Compound  Space group  Theory  Result
hexagonal ordered Ge0.5Si0.5C  P-6m2  r2SCAN+rVV10  unit cell volume (4 atoms) 60.15 Å³
hexagonal sodium gold fluoride (NaAuF2)  P6222  DFT-HSE06  unit cell volume (Z = 3) 295.4 Å³